DFT results

At the MACE-MPA-0 (machine-learned potential) level, RuIr2 (space group Cmcm, orthorhombic) shows a volume of 14 Å³/atom.

According to PET-OMat-S (machine-learned potential), BaPdTe (space group F-43m, cubic) (lattice parameters set to CaPdTe values) has a lowest optical phonon at the zone centre (negative if imaginary) of 115.3 cm⁻¹.